YFe₄Ge₂ (Pnnm) by r²SCAN => ΔHf -0.30 eV/atom